First-principles data

With DFT-PBEsol, we obtain for CuAl3 (space group Cmmm) a mean atomic volume of 14.7 Å3/atom.

With a study of an altermagnet's splitting in HSE06 (with r²SCAN's k-mesh correction), we obtain for CoO (space group P63/mmc) (remark: from a coarse k-mesh) an average altermagnetic spin splitting (HSE06) of 0.075 eV.

With GFN1-xTB (tight binding), we obtain for SnSi11 (space group Cm) a polycrystalline transverse sound velocity of 3.434 km s⁻¹ and a θ<sub>D</sub> from elastic constants of 393.0 K.

Calculations on LuThRh6 (space group Fm-3m) (wavelength: 633, thickness: 10) with DFT-PBEsol yield a b* of 30, a C* of 30, a total solar absorptance of a smooth, flat surface of 32 %, a daylight transmittance at a film thickness of 10 nm of 30 %, a spectral width of the hyperbolic region of 0.00 eV and a difference in %R between polarizations (λ = 633 nm) of 0 points.

With r²SCAN+D3(BJ), we obtain for a sheet of PdTaNbS<sub>6</sub> (space group Cm, no. 8) (1L) a cleavage energy E<sub>cl</sub> of 0.43 J m-2.

With r²SCAN+U+rVV10 fit to orders, we obtain for MnBr<sub>2</sub> (space group C2/m, no. 12) (transition: Curie) a mean-field T<sub>C</sub> from exchange constants fitted to the energies of magnetic configurations of 89 K, a Curie-Weiss temperature from energy mapping of -68 K and a spin-wave bandwidth (total-energy mapping method) of 14 meV. In experiments on MnBr2 (P-3m1), the Curie-Weiss temperature is -2 K (fit 70-180 K).

With crystal optics for second-harmonic generation (r²SCAN+rVV10's bands, shifted to HSE06's gap), we obtain for Ca(IO<sub>3</sub>)(OH) (space group P1, no. 1) (wavelength: 1064) an optical birefringence at 1064 nm of 0.218 and a shortest phase-matched second-harmonic wavelength of 265 nm.

Calculations on Pt<sub>2</sub>Al<sub>3</sub> (space group P-3m1, no. 164) with PET-OMat-S (machine-learned potential) yield a mean atomic volume of 16.3 Å3/atom.